{"compound": "α-uranic oxide", "space_group": "P-3m1, no. 164", "method": "DFT-PBEsol", "structural energy difference relative to the P212121 form [meV per atom]": 3.53}